DFT results

Q: What does r²SCAN give for hexagonal lithium iodate (LiIO3)?
A: The vibrational entropy (50 K) is 9.5 J/(mol K), the vibrational entropy (100 K) is 31.0 J/(mol K), the vibrational entropy (200 K) is 74.0 J/(mol K), the vibrational entropy (298 K) is 109.0 J/(mol K), the vibrational entropy (600 K) is 183.5 J/(mol K) and the vibrational entropy (1000 K) is 244.0 J/(mol K).

Q: What does r²SCAN give for ZnBaAsF (P4/nmm, No. 129)?
A: The vibrational entropy (50 K) is 18.0 J/(mol K), the vibrational entropy (100 K) is 53.6 J/(mol K), the vibrational entropy (200 K) is 109.2 J/(mol K), the vibrational entropy (298 K) is 146.4 J/(mol K), the vibrational entropy (600 K) is 214.0 J/(mol K) and the vibrational entropy (1000 K) is 264.8 J/(mol K).

Task: estimate the r²SCAN result for Ba2HfTiN4 (P4mm).
Answer: vibrational entropy (50 K) 21.6 J/(mol K), vibrational entropy (100 K) 64.0 J/(mol K), vibrational entropy (200 K) 140.0 J/(mol K), vibrational entropy (298 K) 199.2 J/(mol K), vibrational entropy (600 K) 323.2 J/(mol K) and vibrational entropy (1000 K) 420.8 J/(mol K)

Task: estimate the r2SCAN+rVV10 result for CaH6S4O16 (P-1, No. 2).
Answer: vibrational entropy (50 K) 68 J/(mol K), vibrational entropy (100 K) 159 J/(mol K), vibrational entropy (200 K) 310 J/(mol K), vibrational entropy (298 K) 437 J/(mol K), vibrational entropy (600 K) 740 J/(mol K) and vibrational entropy (1000 K) 1021 J/(mol K)

Task: estimate the r²SCAN result for silver tetrathioarsenate (Ag3AsS4) (Pmn21, No. 31).
Answer: vibrational entropy (50 K) 70.4 J/(mol K), vibrational entropy (100 K) 140.0 J/(mol K), vibrational entropy (200 K) 243.2 J/(mol K), vibrational entropy (298 K) 314.4 J/(mol K), vibrational entropy (600 K) 448.0 J/(mol K) and vibrational entropy (1000 K) 548.8 J/(mol K)

Task: estimate the r2SCAN+rVV10 result for gold(II) fluoride (AuF2) (Immm, No. 71).
Answer: vibrational entropy (50 K) 14.7 J/(mol K), vibrational entropy (100 K) 35.4 J/(mol K), vibrational entropy (200 K) 69.9 J/(mol K), vibrational entropy (298 K) 95.4 J/(mol K), vibrational entropy (600 K) 144.6 J/(mol K) and vibrational entropy (1000 K) 182.1 J/(mol K)

Q: What does r²SCAN give for Tl2P2S6 (Immm, No. 71)?
A: The vibrational entropy (50 K) is 92 J/(mol K), the vibrational entropy (100 K) is 176 J/(mol K), the vibrational entropy (200 K) is 294 J/(mol K), the vibrational entropy (298 K) is 376 J/(mol K), the vibrational entropy (600 K) is 537 J/(mol K) and the vibrational entropy (1000 K) is 661 J/(mol K).

Q: What does r²SCAN give for the zinc beryllium oxide Zn3BeO4 (I-42m, No. 121)?
A: The vibrational entropy (50 K) is 8.8 J/(mol K), the vibrational entropy (100 K) is 36.0 J/(mol K), the vibrational entropy (200 K) is 92.8 J/(mol K), the vibrational entropy (298 K) is 144.0 J/(mol K), the vibrational entropy (600 K) is 260.8 J/(mol K) and the vibrational entropy (1000 K) is 357.6 J/(mol K).